Computed values

r²SCAN predicts that Fe1 Mn2 Si1 (Pmmm) has a density of states at the Fermi level of 0.47 per eV per atom. r2SCAN+rVV10 predicts that Ca5Sb3O (I4/mcm) has a density of states at the Fermi level of 0.33 per eV per atom. r2SCAN+rVV10 gives Hf1 Sc2 Te4 (C2/m) a density of states at the Fermi level of 0.23 per eV per atom. r²SCAN predicts that Mn2ZnN (C2/m) has a density of states at the Fermi level of 0.20 per eV per atom. r²SCAN predicts that Au1 Pt2 Ti2 (P4/mbm) has a density of states at the Fermi level of 0.70 per eV per atom. r²SCAN predicts that Co1 Sc1 Zr1 (Cmc2₁) has a density of states at the Fermi level of 0.94 per eV per atom. r²SCAN predicts that Si3 Sr2 Zn2 (Cmcm) has a density of states at the Fermi level of 0.23 per eV per atom. r²SCAN gives C1 Cr2 Pd1 (R3m) a density of states at the Fermi level of 0.57 per eV per atom. r²SCAN gives Cu15 La2 Mn2 (R-3m) a density of states at the Fermi level of 0.52 per eV per atom. r²SCAN predicts that Ba1 Ga1 Ir1 (P6₃/mmc) has a density of states at the Fermi level of 0.37 per eV per atom. r²SCAN gives Er5 Mg24 (I-43m) a density of states at the Fermi level of 0.60 per eV per atom. r²SCAN gives NaSc4F12 (I4/mmm) a density of states at the Fermi level of 0.28 per eV per atom. r2SCAN+rVV10 predicts that Hg2 Mn1 Se6 Ta2 (C2/m) has a density of states at the Fermi level of 0.063 per eV per atom. r²SCAN gives LaZnSn (P63/mmc) a density of states at the Fermi level of 0.65 per eV per atom. r²SCAN predicts that VFeGe (C2/m) has a density of states at the Fermi level of 0.60 per eV per atom. r²SCAN predicts that In1 Mg1 N2 Zr4 (P-6m2) has a density of states at the Fermi level of 0.52 per eV per atom. r²SCAN predicts that filled beta-manganese Mo₃Co₂N has a density of states at the Fermi level of 0.73 per eV per atom. r²SCAN gives Ba2Pt (Fm-3m) a density of states at the Fermi level of 0.57 per eV per atom. r²SCAN gives Sc3TiGa12 (P4/mmm) a density of states at the Fermi level of 0.40 per eV per atom. r²SCAN gives Co3 Zn1 Zr2 (R-3m) a density of states at the Fermi level of 1.00 per eV per atom. r²SCAN gives Li3 Mn1 Se6 Zr2 (C2/m) a density of states at the Fermi level of 0.26 per eV per atom. r²SCAN gives Na3ScF7 (Cm) a density of states at the Fermi level of 0.095 per eV per atom. r2SCAN+rVV10 gives La6SbTe5 (C2/m) a density of states at the Fermi level of 0.61 per eV per atom. r²SCAN predicts that Co1 Ga2 In1 (Cmcm) has a density of states at the Fermi level of 0.37 per eV per atom. r²SCAN gives Cd1 F8 Li1 Zn2 (C2/m) a density of states at the Fermi level of 0.34 per eV per atom. r2SCAN+rVV10 predicts that CsTl2U3Se8 (Cm) has a density of states at the Fermi level of 0.11 per eV per atom. r²SCAN gives B6 Co19 Pr5 (P6/mmm) a density of states at the Fermi level of 0.54 per eV per atom. r²SCAN gives Ca1 In2 La1 Pt4 (P-6m2) a density of states at the Fermi level of 0.39 per eV per atom. r²SCAN gives Ga2 Nb1 Ni9 (P4/mmm) a density of states at the Fermi level of 0.49 per eV per atom. r²SCAN gives Mg1 Sc2 Y1 (I4/mmm) a density of states at the Fermi level of 0.79 per eV per atom. r²SCAN gives Ti3Ga (Pmmn) a density of states at the Fermi level of 0.67 per eV per atom. r²SCAN gives Ge5 Ir4 (P2₁/m) a density of states at the Fermi level of 0.16 per eV per atom.